Simulation summary

Crystal  Space group  Functional  Convex hull distance ΔE_hull [meV per atom]  E_coh [eV per atom]  Density of states at the Fermi energy [per eV per atom]  Band-structure Sommerfeld coefficient γ_band [mJ/(mol K²)]  Density [g/cm³]  DFT+SOC formation energy [eV per atom]
BiCu4Sr2Sb3  P-4m2  DFT (r2SCAN)  37  3.38  0.30  7.1  7.25  -0.456